When MgZn7O8 (space group R3m) is calculated with rigid-ion Morse (force field), the unit cell volume (hexagonal axes) is 562.1 Å³, the number of formula units Z is 3 and the volume per atom is 11.71 Å³.